Calculated properties

We ran r²SCAN on Pd5SnAs in P4/mmm and found that its mean ε2 of the transitions between bands from 800 to 2500 nm is 33.6, its mean absorption of a small sphere in water from 700 to 1350 nm is 4.8 μm² per μm³ and its mean absorption of a small sphere in water from 400 to 700 nm is 18.3 μm² per μm³.